Within DFT-PBEsol, InGaAl4Sb4As2 (Cm) is found to have a unit-cell volume (24 atoms) of 668.7 Å³ and a volume per atom of 27.86 Å³.
β-PbO2 (P42/mnm) was studied in DFT-r2SCAN, where its volume of the conventional unit cell equals 85.13 Å³ and its number of atoms in the cell equals 6.